Computed values

crystal & space group & functional & magnetization allowing for noncollinear spins [T] & net moment per magnetic atom from an unconstrained noncollinear calculation [μ_B] \\
\hline
Cu3FeSc3RhO9 & P3m1 & r2SCAN+U & 0.00 & 0.00 \\